Simulation summary

Compound; Symmetry; Functional; Result
Gd6MoO12; R-3; r2SCAN meta-GGA; elastic constant (C15) 4.3 GPa
Cu2MnO7Sr2Y; Ima2; r2SCAN+U; "elastic constant (C11) 196 GPa; elastic constant (C12) 68.8 GPa; elastic constant (C13) 65.3 GPa; elastic constant (C22) 251 GPa; elastic constant (C23) 92.5 GPa; elastic constant (C33) 257 GPa"
CrO3; Ama2; r2SCAN+rVV10; "elastic constant (C11) 110 GPa; elastic constant (C12) 12.0 GPa; elastic constant (C13) 9.6 GPa; elastic constant (C22) 24.2 GPa; elastic constant (C23) 14.0 GPa; elastic constant (C33) 30.4 GPa"
Cs3I5Mn; I4/mcm; r2SCAN+U+rVV10; "elastic constant (C11) 17.4 GPa; elastic constant (C12) 5.9 GPa; elastic constant (C13) 9.9 GPa; elastic constant (C33) 18.7 GPa; elastic constant (C44) 10.2 GPa; elastic constant (C66) 7.1 GPa"
C8H8Ag2N4O5S; P-1; r2SCAN+rVV10; "elastic constant (C45) -10.3 GPa; elastic constant (C46) 5.2 GPa; elastic constant (C56) -4.9 GPa"
CuGa; C2/m; r2SCAN meta-GGA; "elastic constant (C11) 192 GPa; elastic constant (C12) 79.5 GPa; elastic constant (C13) 89.9 GPa; elastic constant (C22) 199 GPa; elastic constant (C23) 74.7 GPa; elastic constant (C33) 157 GPa"
Cs2O13V5; I4mm; r2SCAN+U and HSE06; "elastic constant (C11) 62.4 GPa; elastic constant (C12) 12.2 GPa; elastic constant (C13) 6.1 GPa; elastic constant (C33) 20.5 GPa; elastic constant (C44) 12.4 GPa; elastic constant (C66) 26.9 GPa"
F5FeO2Zn; Imma; r2SCAN+U; "elastic constant (C11) 142 GPa; elastic constant (C12) 55.1 GPa; elastic constant (C13) 15.0 GPa; elastic constant (C22) 132 GPa; elastic constant (C23) 24.7 GPa; elastic constant (C33) 19.0 GPa"
B4MnNb5Ru10; P4/m; r2SCAN meta-GGA; "elastic constant (C11) 459 GPa; elastic constant (C12) 197 GPa; elastic constant (C13) 172 GPa; elastic constant (C33) 476 GPa; elastic constant (C44) 156 GPa; elastic constant (C66) 153 GPa"
AsCa4OSb; I4mm; r2SCAN meta-GGA; "elastic constant (C11) 118 GPa; elastic constant (C12) 28.0 GPa; elastic constant (C13) 27.6 GPa; elastic constant (C33) 88.7 GPa; elastic constant (C44) 36.3 GPa; elastic constant (C66) 43.9 GPa"
AsLa2Pd6; R-3m; r2SCAN meta-GGA; "elastic constant (C11) 161 GPa; elastic constant (C12) 94.0 GPa; elastic constant (C13) 102 GPa; elastic constant (C33) 167 GPa; elastic constant (C44) 29.2 GPa; elastic constant (C14) 0.3 GPa"
AsBi2PY4; P2/m; r2SCAN+rVV10; "elastic constant (C44) 61.9 GPa; elastic constant (C55) 61.6 GPa; elastic constant (C66) 44.5 GPa; elastic constant (C15) -18.4 GPa; elastic constant (C25) 18.3 GPa; elastic constant (C35) 0.0 GPa"
γ-O2Te; -; r2SCAN meta-GGA; "elastic constant (C44) 46.4 GPa; elastic constant (C55) 42.2 GPa; elastic constant (C66) 28.4 GPa"
BaNb8O14; Pbam; r2SCAN meta-GGA; "elastic constant (C44) 122 GPa; elastic constant (C55) 127 GPa; elastic constant (C66) 126 GPa"
Ba6Ge2ON; Fm-3m; r2SCAN+rVV10; "elastic constant (C11) 81.7 GPa; elastic constant (C12) 22.3 GPa; elastic constant (C44) 21.3 GPa"
Rh9Si2Ti3Y3; P-62m; r2SCAN meta-GGA; "elastic constant (C11) 277 GPa; elastic constant (C12) 116 GPa; elastic constant (C13) 132 GPa; elastic constant (C33) 251 GPa; elastic constant (C44) 66.0 GPa"